First-principles data

Mg2Hg2RhNi in C2 / GGA-PBEsol / volume of the conventional unit cell: 229.3 Å³ / number of atoms in the cell: 12 / volume per atom: 19.11 Å³
NbN in P-6m2 / r²SCAN / unit cell volume (Z = 3): 64.32 Å³
BaSrMg in F-43m / PET-MAD-S 1.6 (machine-learned potential) / unit cell volume: 642.5 Å³ / number of formula units Z: 4 / volume per atom: 53.54 Å³
thallium niobate (TlNbO3) in R3m / r²SCAN / volume of the conventional unit cell (hexagonal axes): 207.9 Å³ / number of atoms in the cell: 15 / volume per atom: 13.86 Å³
VB3 in C2/m / MACE-MPA-0 (machine-learned potential) / unit cell volume (Z = 4): 126.3 Å³ / volume per atom: 7.892 Å³
ordered Mg0.75Hg0.25Te in P-43m / r2SCAN+D4 / volume of the unit cell: 270.0 Å³ / number of atoms in the cell: 8 / volume per atom: 33.75 Å³
Li2HgB2 in P63/mmc / r2SCAN+rVV10 / unit-cell volume (10 atoms): 126.2 Å³
Ta3In in P4/mmm / GGA-PBEsol / unit cell volume (4 atoms): 73.48 Å³
TaPb2CGe2 in P3m1 / GGA-PBE / cell volume V (6 atoms): 137.9 Å³
SrAuAg2 in R3m / PET-OMat-S (machine-learned potential) / unit-cell volume (hexagonal axes, 12 atoms): 302.4 Å³
Ga3P2As in Imm2 / GGA-PBEsol / unit cell volume (12 atoms): 250.9 Å³
Y2MgSe4 in Fd-3m / r²SCAN / volume of the conventional unit cell: 1575 Å³ / number of formula units Z: 8
Zn8Se2TeS5 in Pm / GGA-PBE / cell volume: 352.2 Å³ / number of atoms in the cell: 16 / volume per atom: 22.01 Å³
PdNi3 in C2/m / MEAM (force field) / volume of the unit cell: 96.74 Å³ / number of formula units Z: 2
ScTa3Ag4 in I4mm / r²SCAN / unit cell volume (16 atoms): 286.6 Å³
magnesium metasilicate post-perovskite / PET-OMAD-S (machine-learned potential) / cell volume V (20 atoms): 163.8 Å³
YCrF6 in R-3 / HSE / unit-cell volume (hexagonal axes): 405.7 Å³ / number of formula units Z: 3 / volume per atom: 16.90 Å³
anti-K2NiF4-type Ca4Bi2O / HSE / cell volume V: 371.7 Å³ / number of formula units Z: 2
yttrium oxyhydroxide (YO(OH)) in Pnma / r2SCAN+rVV10 / volume of the conventional unit cell (16 atoms): 171.7 Å³ / volume per atom: 10.73 Å³
Sc5Co2C7 in Cmmm / GGA-PBE / unit cell volume: 322.8 Å³ / number of atoms in the cell: 28 / volume per atom: 11.53 Å³
Ti2AgCu in P4mm / GGA-PBE / volume of the unit cell: 63.32 Å³ / number of formula units Z: 1 / volume per atom: 15.83 Å³
ZrPtBi in I4/mmm / r2SCAN+rVV10 / volume of the unit cell (12 atoms): 287.3 Å³
SrPbS2O8 in P-3m1 / r2SCAN+rVV10 / unit-cell volume: 189.6 Å³ / number of formula units Z: 1
Sr2IrH5 in I4mm / MACE-MPA-0 (machine-learned potential) / volume of the conventional unit cell (Z = 2): 225.2 Å³ / volume per atom: 14.07 Å³